DFT results

According to r²SCAN, As₃Ca₂Rh₇Sc [I4̄m2] has a minimum Rh–As interatomic distance of 2.32 angstrom, a nearest-neighbour spacing d(Rh–Rh) of 2.77 angstrom, a minimum Sc–Rh interatomic distance of 2.77 angstrom and a minimum Ca–As interatomic distance of 3.08 angstrom.

According to r2SCAN+rVV10, Ba₂Br₂FTe [Ibam] has a minimum Ba–F interatomic distance of 2.68 angstrom, a nearest-neighbour spacing d(Te–Te) of 3.08 angstrom and a minimum Ba–Br interatomic distance of 3.24 angstrom.

At the r²SCAN level, MgIr3Al2 [P4/mmm] shows a minimum Ir–Al interatomic distance of 2.55 angstrom and a minimum Mg–Ir interatomic distance of 2.68 angstrom.

At the r2SCAN+U level, FeGaRuO6 [P-31c] shows a minimum Ru–O interatomic distance of 1.91 angstrom, a minimum Ga–O interatomic distance of 1.96 angstrom and a minimum Fe–O interatomic distance of 2.04 angstrom.

At the r2SCAN+rVV10 level, ZnTlSb [Pnma] shows a minimum Zn–Sb interatomic distance of 2.71 angstrom and a minimum Zn–Tl interatomic distance of 3.23 angstrom.

At the r2SCAN+rVV10 level, FrRb3At4 [Cmmm] shows a minimum Rb–At interatomic distance of 3.70 angstrom and a minimum Fr–At interatomic distance of 3.91 angstrom.

At the r²SCAN level, Ge₂Pt₆Si [P6̄2m] shows a minimum Pt–Ge interatomic distance of 2.45 angstrom and a minimum Pt–Si interatomic distance of 2.50 angstrom.

At the r²SCAN level, BrINa₄O [I4mm] shows a minimum Na–O interatomic distance of 2.24 angstrom, a minimum Na–I interatomic distance of 3.09 angstrom and a minimum Na–Br interatomic distance of 3.17 angstrom.